Computed values

| Formula | Space group | System | Functional | Heat-carrier mean free path (median) [nm] | Median vg of heat-carrying phonons [km/s] | Median phonon lifetime (heat-carrying modes) [ps] |
|---|---|---|---|---|---|---|
| Nd2Zr2O7 | Fd-3m | at 300 K | DFT (r2SCAN) | 25 | 3.4 | 5.5 |
| Li3Y(BO3)2 | P21/c | at 600 K | DFT (r2SCAN) | 9.4 | 3.4 | 2.6 |
| α-Ta2C | P-3m1 | at 300 K | DFT (r2SCAN) | 400 | 1.9 | 110 |
| TeSeF | P-1 | at 300 K | r2SCAN+rVV10 | 10 | 1.9 | 5.2 |
| NaNbS2 | P63/mmc | calculated at 300 K | DFT (r2SCAN) | 37 | 3.2 | 11 |
| Na2WO4 | Fd-3m | calculated at 600 K | DFT (r2SCAN) | 4.6 | 2.2 | 2.0 |
| Rb2PtCl6 | Fm-3m | calculated at 300 K | r2SCAN+rVV10 | 11 | 1.5 | 7.1 |
| wurtz-stannite Li2CdSnS4 | - | calculated at 300 K | DFT (r2SCAN) | 87 | 1.9 | 43 |
| CuRhGeS4 | Imma | at 300 K | DFT (r2SCAN) | 140 | 3.2 | 38 |
| β-CrO(OH) | Pmn21 | calculated at 600 K | r2SCAN+U | 30 | 4.6 | 6.0 |
| Ba2ZrTe2S2 | I4/mmm | calculated at 300 K | r2SCAN+rVV10 | 11 | 2.1 | 7.4 |
| Ba2Cd(BO3)2 | C2/m | calculated at 600 K | DFT (r2SCAN) | 8.4 | 2.3 | 2.7 |
| Ba2SnSe2S2 | P21/m | at 300 K | r2SCAN+rVV10 | 13 | 1.8 | 6.9 |
| GaCrTeO6 | P42nm | calculated at 600 K | r2SCAN+U | 38 | 4.2 | 7.8 |
| Na5TaO5 | C2/c | calculated at 600 K | DFT (r2SCAN) | 8.4 | 2.7 | 2.8 |
| AlTi4N3 | P63/mmc | calculated at 600 K | DFT (r2SCAN) | 22 | 4.0 | 6.0 |
| ordered NiGe0.75Si0.25 | P21/m | calculated at 600 K | DFT (r2SCAN) | 12 | 3.0 | 3.7 |
| AgCoF5 | C2/c | at 300 K | r2SCAN+U | 3.1 | 2.1 | 1.5 |